Simulation summary

## BaTiMnSb2O (space group Pmmm)
AM05+SOC results
remark: another spin order may be lower
net moment: 3.38 μB per formula unit

## Co1 Fe3 (space group Pmma)
LDA results
total magnetic moment: 9.02 μB per formula unit

## yttrium oxide bromide (YOBr) (space group P4/nmm)
r2SCAN results
net magnetic moment: 0.00 μB/formula unit

## Pb4MgS5 (space group I4/m)
r2SCAN results
total spin moment: 0.00 μB per formula unit